First-principles data

tetragonal MgCo2O4 (space group P4122) / Boltzmann equation in r2SCAN (remark: without scattering by spins) / ratio of κL in the most conductive direction to that in the least conductive at 300 K (Boltzmann transport, r²SCAN): 1.05 / lattice thermal conductivity along the least conductive direction at 300 K (BTE, r2SCAN): 30.45 W m-1 K-1 / lattice thermal conductivity (κxx + κyy + κzz)/3 at 300 K (r2SCAN, BTE): 30.99 W m-1 K-1